Calculated properties

At the r2SCAN level, tetragonal CoGa₂ (P4/mmm) shows a scattering efficiency per unit path length and solid angle of the strongest Raman peak of 0 ×10⁻⁹ per cm per sr and a Raman efficiency summed over all modes of 0 ×10⁻⁹ per cm per sr.